Calculated properties

Zn₃TeS₂ in Cc, no. 9
functional: r²SCAN
elastic constant (C44): 28.1 GPa
elastic constant (C55): 27.2 GPa
elastic constant (C66): 35.8 GPa
elastic constant (C15): 11.2 GPa
elastic constant (C25): -11.1 GPa
elastic constant (C35): -0.5 GPa

RuZnLaBaO₆ in P1, no. 1
functional: r²SCAN
elastic constant (C24): 12.1 GPa
elastic constant (C25): 4.5 GPa
elastic constant (C26): -2.6 GPa
elastic constant (C34): -12.0 GPa
elastic constant (C35): -6.2 GPa
elastic constant (C36): -4.7 GPa

GaTiSbO6 in P42nm
functional: r²SCAN
elastic constant (C11): 284 GPa
elastic constant (C12): 180 GPa
elastic constant (C13): 159 GPa
elastic constant (C33): 460 GPa
elastic constant (C44): 117 GPa
elastic constant (C66): 216 GPa

RbCeS2 in R-3m
functional: r²SCAN+rVV10
elastic constant (C11): 83.0 GPa
elastic constant (C12): 24.4 GPa
elastic constant (C13): 26.2 GPa
elastic constant (C33): 66.9 GPa
elastic constant (C44): 25.5 GPa
elastic constant (C14): 9.6 GPa

RhMg₂La in Cmcm, no. 63
functional: r²SCAN
elastic constant (C44): 30.0 GPa
elastic constant (C55): 42.4 GPa
elastic constant (C66): 10.9 GPa

ScSr₂F₇ in P2₁/c, no. 14
functional: r²SCAN
elastic constant (C11): 97.3 GPa
elastic constant (C12): 55.4 GPa
elastic constant (C13): 53.8 GPa
elastic constant (C22): 136 GPa
elastic constant (C23): 61.9 GPa
elastic constant (C33): 130 GPa

RhPt5Zn4 in P4/mmm
functional: r²SCAN
elastic constant (C11): 348 GPa
elastic constant (C12): 111 GPa
elastic constant (C13): 174 GPa
elastic constant (C33): 260 GPa
elastic constant (C44): 91.1 GPa
elastic constant (C66): 62.3 GPa

BeCd₄Te₅ in I4̄, no. 82
functional: r²SCAN+rVV10
elastic constant (C11): 64.0 GPa
elastic constant (C12): 33.6 GPa
elastic constant (C13): 38.7 GPa
elastic constant (C33): 61.6 GPa
elastic constant (C44): 23.5 GPa
elastic constant (C66): 19.0 GPa

AlNb₄C₂Sb in P6̄m2, no. 187
functional: r²SCAN
elastic constant (C11): 302 GPa
elastic constant (C12): 91.4 GPa
elastic constant (C13): 133 GPa
elastic constant (C33): 300 GPa
elastic constant (C44): 127 GPa

BaPO3F in P21/c
functional: r²SCAN
elastic constant (C46): 1.0 GPa

LaSc2O4 in Cmcm
functional: r²SCAN
elastic constant (C44): 93.9 GPa
elastic constant (C55): 84.2 GPa
elastic constant (C66): 105 GPa

Mn₂ScGeC in Cmcm, no. 63
functional: r²SCAN
elastic constant (C44): 77.1 GPa
elastic constant (C55): 86.3 GPa
elastic constant (C66): 51.9 GPa

AuIrSc₂ in P4/mmm, no. 123
functional: r²SCAN
elastic constant (C11): 192 GPa
elastic constant (C12): 105 GPa
elastic constant (C13): 122 GPa
elastic constant (C33): 180 GPa
elastic constant (C44): 66.5 GPa
elastic constant (C66): 54.3 GPa

Cu₂SrO₄ in I4₁/a, no. 88
functional: r²SCAN
elastic constant (C16): 20.5 GPa

RhBr3 in C2/m
functional: r²SCAN+rVV10
elastic constant (C11): 71.7 GPa
elastic constant (C12): 23.0 GPa
elastic constant (C13): 9.5 GPa
elastic constant (C22): 72.1 GPa
elastic constant (C23): 9.9 GPa
elastic constant (C33): 29.2 GPa

Zn₂AgHf₂ in P4/mbm, no. 127
functional: r²SCAN
elastic constant (C11): 193 GPa
elastic constant (C12): 84.5 GPa
elastic constant (C13): 106 GPa
elastic constant (C33): 151 GPa
elastic constant (C44): 96.9 GPa
elastic constant (C66): 70.1 GPa

GaPt₂Hf₂Sb in I4̄2d, no. 122
functional: r²SCAN
elastic constant (C11): 224 GPa
elastic constant (C12): 119 GPa
elastic constant (C13): 118 GPa
elastic constant (C33): 222 GPa
elastic constant (C44): 79.8 GPa
elastic constant (C66): 79.6 GPa

PtBa₈N₂ in C2/m, no. 12
functional: r²SCAN+rVV10
elastic constant (C11): 13.4 GPa
elastic constant (C12): 7.4 GPa
elastic constant (C13): 5.4 GPa
elastic constant (C22): 9.7 GPa
elastic constant (C23): 5.2 GPa
elastic constant (C33): 16.8 GPa

HfLa₂CaO₆ in P2₁/c, no. 14
functional: r²SCAN
elastic constant (C44): 77.6 GPa
elastic constant (C55): 67.9 GPa
elastic constant (C66): 68.7 GPa
elastic constant (C15): -1.3 GPa
elastic constant (C25): -11.2 GPa
elastic constant (C35): 12.1 GPa

SnPd₂Y₂ in Cmmm, no. 65
functional: r²SCAN
elastic constant (C11): 114 GPa
elastic constant (C12): 86.2 GPa
elastic constant (C13): 77.9 GPa
elastic constant (C22): 178 GPa
elastic constant (C23): 46.7 GPa
elastic constant (C33): 112 GPa

Au₂Sr₃Ge₄ in C2/m, no. 12
functional: r²SCAN
elastic constant (C11): 88.8 GPa
elastic constant (C12): 37.8 GPa
elastic constant (C13): 38.1 GPa
elastic constant (C22): 128 GPa
elastic constant (C23): 43.3 GPa
elastic constant (C33): 101 GPa

Ca2CrF6 in P21/c
functional: r²SCAN+U
elastic constant (C11): 91.1 GPa
elastic constant (C12): 33.1 GPa
elastic constant (C13): 25.8 GPa
elastic constant (C22): 40.9 GPa
elastic constant (C23): 33.9 GPa
elastic constant (C33): 49.8 GPa

CuRhCaGe₂ in I4̄m2, no. 119
functional: r²SCAN
elastic constant (C11): 154 GPa
elastic constant (C12): 54.1 GPa
elastic constant (C13): 79.2 GPa
elastic constant (C33): 151 GPa
elastic constant (C44): 48.1 GPa
elastic constant (C66): 24.7 GPa

MoCoSr₂O₆ in P2₁/c, no. 14
functional: r²SCAN+U
elastic constant (C44): 76.8 GPa
elastic constant (C55): 78.4 GPa
elastic constant (C66): 47.4 GPa
elastic constant (C15): 1.8 GPa
elastic constant (C25): -0.6 GPa
elastic constant (C35): 0.0 GPa